Calculated properties

r2SCAN gives orthorhombic V₃Ni₁₀Cu₅Pb₂ in #38 a volume of the conventional unit cell (80 atoms) of 1045 Å³ and a volume per atom of 13.06 Å³.

HSE06 gives cubic zinc dicyanide in #215 a cell volume of 208.5 Å³ and a number of atoms in the cell of 10.

MS2 gives cubic NaCaAs in #216 a unit cell volume of 331.2 Å³ and a number of formula units Z of 4.

PET-OMAD-S (machine-learned potential) gives tetragonal WMoC in #119 a cell volume of 147.0 Å³ and a number of atoms in the cell of 12.

PBEsol predicts that tetragonal PdNiSi in #131 has a cell volume V (Z = 2) of 82.07 Å³.

MACE-MPA-0 (machine-learned potential) predicts that tetragonal Ba₃Sn₂TiO₉ in #123 has a cell volume (15 atoms) of 211.7 Å³ and a volume per atom of 14.11 Å³.

r2SCAN+rVV10 gives cubic TiRh₇ in #225 a cell volume (Z = 4) of 440.4 Å³.

r2SCAN+rVV10 gives MoCoGaC in P-3m1 a conventional cell volume (8 atoms) of 92.96 Å³ and a volume per atom of 11.62 Å³.

r2SCAN predicts that tetragonal LaIrSi₃ in #107 has a unit cell volume of 181.5 Å³ and a number of formula units Z of 2.

r2SCAN predicts that trigonal LiAgCr₂O₄ in #164 has a unit-cell volume of 82.00 Å³, a number of formula units Z of 1 and a volume per atom of 10.25 Å³.

LDA+U gives sphalerite (zinc monosulfide) a volume of the unit cell of 142.1 Å³ and a number of atoms in the cell of 8.

r2SCAN gives tetragonal KAg₂As in #129 a cell volume of 217.6 Å³ and a number of atoms in the cell of 8.

SCAN+rVV10 gives rhombohedral In₄Al₃P₆As in #160 a conventional cell volume (hexagonal axes, Z = 3) of 985.8 Å³.

PBE predicts that Zr5ZnSn3 in P63/mcm has a volume of the unit cell of 386.8 Å³ and a number of formula units Z of 2.

SCAN predicts that orthorhombic caesium lead bromide has a conventional cell volume of 754.8 Å³ and a number of formula units Z of 4.

HSE06 gives monoclinic Cd₂BN₂Cl in #15 a cell volume V of 430.0 Å³ and a number of formula units Z of 4.

PBE predicts that simple cubic germanium in #221 has a cell volume (1 atom) of 19.92 Å³.

r2SCAN-L gives vacancy-ordered double perovskite cesium hexaiodotellurate(IV) a unit cell volume (Z = 4) of 1666 Å³.

PET-OMat-S+D3(BJ) (machine-learned potential) predicts that monoclinic ScCuV₂O₇ in #5 has a cell volume V (Z = 2) of 285.3 Å³.

PBE predicts that full-Heusler Ru₂MnGe has a unit cell volume (Z = 4) of 216.0 Å³.

r2SCAN+rVV10 gives trigonal PtZrSnSe₆ in #163 a cell volume of 450.6 Å³ and a number of formula units Z of 2.

PBEsol gives orthorhombic InGaS₂ in #23 a unit cell volume of 354.0 Å³ and a number of formula units Z of 4.

HSE12s gives tetragonal MgIn₂SnN₄ in #121 a cell volume (Z = 2) of 231.9 Å³.

PBEsol gives hexagonal LaRh₂ in #194 a volume of the unit cell of 218.6 Å³ and a number of formula units Z of 4.

r2SCAN gives trigonal BaIrGeO₆ in #149 a volume of the unit cell (Z = 1) of 131.9 Å³.

r2SCAN predicts that tetragonal Pd₂Cu₃Hg₄In in #123 has a volume of the conventional unit cell of 167.3 Å³ and a number of formula units Z of 1.

r2SCAN+rVV10 gives monoclinic OsSbTe in #14 a unit cell volume (12 atoms) of 266.9 Å³.

PET-OMat-S (machine-learned potential) predicts that hexagonal Ag₃Rh in #187 has a cell volume V (Z = 1) of 66.75 Å³.

r2SCAN predicts that trigonal W₂Mo in #164 has a cell volume V (3 atoms) of 47.49 Å³.

r2SCAN predicts that Nb2GaN in P63/mmc has a unit cell volume (Z = 2) of 111.9 Å³.

PBEsol predicts that orthorhombic TaNb₇ in #71 has a volume of the conventional unit cell of 280.5 Å³ and a number of formula units Z of 2.

optB88-vdW predicts that WO2 in P63/mmc has a volume of the conventional unit cell of 68.74 Å³ and a number of formula units Z of 2.